Simulation summary

Within HSE06, interstitial H next to interstitial H in ZnTe (space group F-43m) is found to have a binding energy (positive if they attract) (Fermi level at the valence band's top) of 0.40 eV, a binding energy (positive if they attract) (Fermi level at mid-gap) of 2.64 eV, a binding energy (positive if they attract) (Fermi level at the conduction band's bottom) of 0.49 eV and a binding energy (positive if they attract) (between neutral defects) of 3.60 eV.

Within r2SCAN with HSE06 band edges, C_{Ta} in B-tantalum pentoxide (space group No. 15) (in the growth environment that most promotes this defect) is found to have a formation energy with Fermi level at valence band top (charge 0) of 3.34 eV and a formation energy with Fermi level at valence band top (charge -1) of 4.45 eV.

Within PBEsol+DMFT, nickel is found to have a largest lasting moment of a d shell in the paramagnet of 0.309 μB and a largest instantaneous moment of a d shell of 1.038 μB.

Within r2SCAN, BiIn3Ti12 (space group No. 47) is found to have a mean Bader charge (Ti) of 0.56 e, a mean Bader charge (In) of -1.68 e and a mean Bader charge (Bi) of -1.66 e.

Within r2SCAN+U, CoSc2SnO6 (space group R3) is found to have a Neel temperature of 3.9 K, a mean field temperature of 5.0 K, a Curie Weiss temperature of -0.71 K, a magnon bandwidth of 1.1 meV, a fastest magnon speed of 0.35 km/s and a slowest magnon speed of 0.28 km/s.

Within r2SCAN, Ba3Li4As4 (space group No. 71) (remark: without LO-TO splitting) is found to have a highest zone-center phonon frequency of 387 cm-1.

Within r2SCAN+rVV10, recoil-free γ-ray resonance absorption by tin-119 in SnAg4Te5 (space group No. 87) is found to have an isomer shift against CaSnO3 or SnO2 (Sn) of 2.53 mm/s, a quadrupole splitting (Sn) of -0.30 mm/s, a field gradient Vzz (Sn) of 3.67 ×10²¹ V/m² and a field gradient's asymmetry (Sn) of 0.00.

The (10-11) face of OsZrP (space group No. 189) was studied in r2SCAN, where its work function equals 4.07 eV.